[r2SCAN] Ru2LiSi in Fm-3m: unit cell volume (16 atoms) = 191.3 Å³, volume per atom = 11.95 Å³
[PET-OMAD-S (machine-learned potential)] WTl2Cl6 in Fm-3m: unit cell volume (36 atoms) = 905.5 Å³
[PET-MAD-S 1.6 (machine-learned potential)] Ca6Ba in R-3: unit cell volume (hexagonal axes) = 953.8 Å³, number of formula units Z = 3, volume per atom = 45.42 Å³
[r2SCAN+U+rVV10] FeNaK2Cl6 in Fm-3m: unit cell volume (40 atoms) = 1012 Å³, volume per atom = 25.30 Å³
[PET-OMat-S (machine-learned potential)] SrMg3Si2 in Pn-3m: unit cell volume (12 atoms) = 310.4 Å³
[PET-OMat-S (machine-learned potential)] Ga3Al3Mn2 in C222: unit cell volume = 229.6 Å³, number of formula units Z = 2
[HSE06] ZnBeGe2As4 in I-4: unit cell volume (Z = 2) = 339.3 Å³
[r2SCAN] BeTiGe in I4/mmm: unit cell volume (Z = 4) = 161.5 Å³
[HSE06] WTa in Cmme: unit cell volume = 134.5 Å³, number of atoms in the cell = 8, volume per atom = 16.81 Å³
[SevenNet-l3i5 (machine-learned potential)] NbAlCSi in R3m (remark: doubtful: it relaxed to a cell whose proportions differ from the given one's by over 8%): unit cell volume (hexagonal axes) = 158.9 Å³, number of atoms in the cell = 12
[rVV10] Bi2Te5 in C2/m: unit cell volume (14 atoms) = 527.2 Å³, volume per atom = 37.66 Å³
[optB88-vdW] ReNb2TaS8 in P2/m: unit cell volume (Z = 1) = 234.5 Å³, volume per atom = 19.55 Å³